Calculated properties

compound & space group & method & calculated band gap E$_{g}$ [eV] \\
\hline
HfCrKS$_{4}$ & Pm & HSE06 & 2.21 \\
InZnAu$_{4}$Cu$_{2}$ & R$\bar{3}$m & r²SCAN & 0.00 \\